Computed values

When RhCu7 (Fm-3m) is calculated with LDA, the near-Fermi-level density of states (DOS, window half-width ≈ 0.2 eV) is 0.467 states/eV per atom.

We ran HSE06 on MoNb2Ru3 (P4/mmm) and found that its near-Fermi-level density of states (DOS, window half-width ≈ 0.2 eV) is 0.973 states/eV per atom.